With MACE-MPA-0 (machine-learned potential), we obtain for CaSi2 (space group I4/mmm) a conventional cell volume (Z = 2) of 143.7 Å³.